We ran r2SCANh on Cu₂AuTaTe₄ (P4̄2m) and found that its unit cell volume (Z = 1) is 223.6 Å³.
We ran r2SCAN on V4W4SnSi3 (P-43m) and found that its unit cell volume (12 atoms) is 214.6 Å³.
We ran r2SCAN on TiMnFeAl (F4̄3m) and found that its cell volume V is 220.0 Å³ and its number of formula units Z is 4.
We ran r2SCAN+D3(BJ) on As₂SO (P1̄) and found that its unit-cell volume is 166.4 Å³, its number of atoms in the cell is 8 and its volume per atom is 20.80 Å³.
When CuAu2TaTe4 (P-42m) is calculated with r2SCAN+rVV10, the volume of the conventional unit cell is 227.1 Å³ and the number of atoms in the cell is 8.
We ran r2SCAN on Ti₃TaOs₅Ge (P2₁/m) and found that its cell volume V (20 atoms) is 293.8 Å³.
We ran r2SCAN on K₃Mg₄Se₄Br₃ (Pmc2₁) and found that its unit cell volume is 841.1 Å³ and its number of formula units Z is 2.
We ran PET-MAD-S 1.6 (machine-learned potential) on TlTaF₈ (Amm2) and found that its conventional cell volume (20 atoms) is 269.6 Å³.